{"formula": "Ni₂LaCaSi₄", "sg": "Amm2, #38", "case": "at 6 GPa", "xc": "vdW-DF-cx", "theoretical electronic band gap [eV]": 0.00}
{"formula": "NbTa₂Zr", "sg": "P4/mmm, #123", "xc": "r2SCAN meta-GGA", "theoretical electronic band gap [eV]": 0.00}
{"formula": "Al₃Ti₆CN₂", "sg": "Cm, #8", "xc": "r2SCAN meta-GGA", "theoretical electronic band gap [eV]": 0.00}
{"formula": "Be₃HgS₃Te", "sg": "P3m1, #156", "xc": "ωB97X", "theoretical electronic band gap [eV]": 5.83}
{"formula": "ordered CuSn₀.₅Ge₀.₅Te₂", "sg": "Fmm2, #42", "case": "on the lattice of Na2SnGeTe4", "xc": "GGA-PBEsol", "theoretical electronic band gap [eV]": 0.00}
{"formula": "TiZnCs₂S₄", "sg": "Fddd, #70", "xc": "HSE06 hybrid DFT", "theoretical electronic band gap [eV]": 3.40}
{"formula": "Mg₃V₄P₆O₂₄", "sg": "P1̄, #2", "xc": "HSE06 hybrid DFT", "theoretical electronic band gap [eV]": 3.28}
{"formula": "CuGa₂O₁₀Se₃", "sg": "Pmna, #53", "xc": "HSE06 hybrid DFT", "theoretical electronic band gap [eV]": 3.41}